Crystal; Space group; Method; EPC constant λ at a p-type doping level of 0.05 holes/atom (r2SCAN); Logarithmic average phonon frequency ω_log at 0.05 holes per atom in r2SCAN [meV]; Superconducting Tc from an anisotropic r2SCAN calculation at a hole concentration of 0.05 per atom [K]; SC transition temperature (r2SCAN, hole-doped, 0.05 h⁺/atom) [K]
Sr3Nd2Sn4; P21/c; DFT (r2SCAN); 0.74; 6.4; 3.0; 2.7